| compound | symmetry | method | absolute c-axis piezoelectric strain coefficient d33 [pC/N] |
|---|---|---|---|
| Hf3GeO8 | P-43m | r2SCAN, for one domain at 0 K | 0.0 |